First-principles data

crystal & symmetry & method & result & measured \\
\hline
RhAsS & Pca2$_1$, #29 & r²SCAN & frequency of the most intense Raman mode 213 cm⁻¹; integrated intensity of the strongest Raman line as a percentage of the total 32; Raman efficiency (strongest line) 3100 ×10⁻⁹ per cm per sr; total Raman scattering efficiency S 9700 ×10⁻⁹ per cm per sr; ⟨ε$_∞$⟩ 16.33 & - \\
Ga$_2$ZnTeS$_3$ & P1, #1 & r²SCAN & frequency of the most intense Raman mode 194 cm⁻¹; integrated intensity of the strongest Raman line as a percentage of the total 36; Raman efficiency (strongest line) 1700 ×10⁻⁹ per cm per sr; total Raman scattering efficiency S 4600 ×10⁻⁹ per cm per sr; ⟨ε$_∞$⟩ 6.35 & - \\
CaHAsO4·2H2O & Cc & r2SCAN+rVV10 and r2SCAN & frequency of the most intense Raman mode 3259 cm⁻¹; integrated intensity of the strongest Raman line as a percentage of the total 11; Raman efficiency (strongest line) 43 ×10⁻⁹ per cm per sr; total Raman scattering efficiency S 400 ×10⁻⁹ per cm per sr; ⟨ε$_∞$⟩ 2.61 & - \\
HgMg$_2$Te$_3$ & Cc, #9 & r2SCAN+rVV10 and r2SCAN & frequency of the most intense Raman mode 120 cm⁻¹; integrated intensity of the strongest Raman line as a percentage of the total 20; Raman efficiency (strongest line) 320 ×10⁻⁹ per cm per sr; total Raman scattering efficiency S 1600 ×10⁻⁹ per cm per sr; ⟨ε$_∞$⟩ 6.59 & - \\
AlMg$_2$CuSe$_4$ & I$\bar{4}$2m, #121 & r²SCAN & frequency of the most intense Raman mode 167 cm⁻¹; integrated intensity of the strongest Raman line as a percentage of the total 48; Raman efficiency (strongest line) 680 ×10⁻⁹ per cm per sr; total Raman scattering efficiency S 1400 ×10⁻⁹ per cm per sr; ⟨ε$_∞$⟩ 5.40 & - \\
Lu$_2$Si$_2$O$_7$ & P4$_3$2$_1$2, #96 & r²SCAN & frequency of the most intense Raman mode 991 cm⁻¹; integrated intensity of the strongest Raman line as a percentage of the total 10; Raman efficiency (strongest line) 12 ×10⁻⁹ per cm per sr; total Raman scattering efficiency S 120 ×10⁻⁹ per cm per sr; ⟨ε$_∞$⟩ 3.29 & - \\
TaAlO$_4$ & Pnc2, #30 & r²SCAN & frequency of the most intense Raman mode 761 cm⁻¹; integrated intensity of the strongest Raman line as a percentage of the total 29; Raman efficiency (strongest line) 160 ×10⁻⁹ per cm per sr; total Raman scattering efficiency S 560 ×10⁻⁹ per cm per sr; ⟨ε$_∞$⟩ 4.32 & - \\
RbB$_3$O$_5$ & P2$_1$2$_1$2$_1$, #19 & r²SCAN & frequency of the most intense Raman mode 213 cm⁻¹; integrated intensity of the strongest Raman line as a percentage of the total 13; Raman efficiency (strongest line) 8.7 ×10⁻⁹ per cm per sr; total Raman scattering efficiency S 65 ×10⁻⁹ per cm per sr; ⟨ε$_∞$⟩ 2.34 & - \\
GaMg$_2$SbN$_4$ & Pmn2$_1$, #31 & r²SCAN & frequency of the most intense Raman mode 656 cm⁻¹; integrated intensity of the strongest Raman line as a percentage of the total 25; Raman efficiency (strongest line) 280 ×10⁻⁹ per cm per sr; total Raman scattering efficiency S 1100 ×10⁻⁹ per cm per sr; ⟨ε$_∞$⟩ 5.14 & - \\
BaSr3Sb2O & I4mm & r2SCAN+rVV10 and r2SCAN & frequency of the most intense Raman mode 87 cm⁻¹; integrated intensity of the strongest Raman line as a percentage of the total 22; Raman efficiency (strongest line) 330 ×10⁻⁹ per cm per sr; total Raman scattering efficiency S 1500 ×10⁻⁹ per cm per sr; ⟨ε$_∞$⟩ 7.38 & - \\
ordered Mg$_{0.5}$Zn$_{0.5}$S & Cm, #8 & r²SCAN & frequency of the most intense Raman mode 97 cm⁻¹; integrated intensity of the strongest Raman line as a percentage of the total 23; Raman efficiency (strongest line) 16 ×10⁻⁹ per cm per sr; total Raman scattering efficiency S 68 ×10⁻⁹ per cm per sr; ⟨ε$_∞$⟩ 4.52 & - \\
BaP$_2$F$_{12}$ & P1, #1 & r2SCAN+rVV10 and r2SCAN & frequency of the most intense Raman mode 705 cm⁻¹; integrated intensity of the strongest Raman line as a percentage of the total 47; Raman efficiency (strongest line) 25 ×10⁻⁹ per cm per sr; total Raman scattering efficiency S 52 ×10⁻⁹ per cm per sr; ⟨ε$_∞$⟩ 1.95 & - \\
ordered Zr$_{0.5}$Ti$_{0.5}$S$_3$ & Pm, #6 & r2SCAN+rVV10 and r2SCAN & frequency of the most intense Raman mode 66 cm⁻¹; integrated intensity of the strongest Raman line as a percentage of the total 22; Raman efficiency (strongest line) 4400 ×10⁻⁹ per cm per sr; total Raman scattering efficiency S 20000 ×10⁻⁹ per cm per sr; ⟨ε$_∞$⟩ 8.22 & - \\
AlSc$_3$O$_6$ & R$\bar{3}$, #148 & r²SCAN & frequency of the most intense Raman mode 356 cm⁻¹; integrated intensity of the strongest Raman line as a percentage of the total 16; Raman efficiency (strongest line) 55 ×10⁻⁹ per cm per sr; total Raman scattering efficiency S 340 ×10⁻⁹ per cm per sr; ⟨ε$_∞$⟩ 4.01 & - \\
BeCd$_3$Te$_4$ & P$\bar{4}$3m, #215 & r2SCAN+rVV10 and r2SCAN & frequency of the most intense Raman mode 55 cm⁻¹; integrated intensity of the strongest Raman line as a percentage of the total 72; Raman efficiency (strongest line) 3600 ×10⁻⁹ per cm per sr; total Raman scattering efficiency S 5100 ×10⁻⁹ per cm per sr; ⟨ε$_∞$⟩ 7.42 & - \\
HfZn$_2$O$_4$ & C2/m, #12 & r²SCAN & frequency of the most intense Raman mode 84 cm⁻¹; integrated intensity of the strongest Raman line as a percentage of the total 39; Raman efficiency (strongest line) 68 ×10⁻⁹ per cm per sr; total Raman scattering efficiency S 170 ×10⁻⁹ per cm per sr; ⟨ε$_∞$⟩ 3.90 & - \\
Cr$_2$Ta & Fd$\bar{3}$m, #227 & r²SCAN & frequency of the most intense Raman mode 153 cm⁻¹ & - \\
4H-GaSe & - & r2SCAN+rVV10 and r2SCAN & frequency of the most intense Raman mode 135 cm⁻¹; integrated intensity of the strongest Raman line as a percentage of the total 75; Raman efficiency (strongest line) 3900 ×10⁻⁹ per cm per sr; total Raman scattering efficiency S 5200 ×10⁻⁹ per cm per sr; ⟨ε$_∞$⟩ 6.82 & GaSe (phase not stated): electronic permittivity = 7.443 (high frequency) \\
SrO$_2$ & I4/mmm, #139 & r²SCAN & frequency of the most intense Raman mode 114 cm⁻¹; integrated intensity of the strongest Raman line as a percentage of the total 59; Raman efficiency (strongest line) 200 ×10⁻⁹ per cm per sr; total Raman scattering efficiency S 330 ×10⁻⁹ per cm per sr; ⟨ε$_∞$⟩ 3.10 & - \\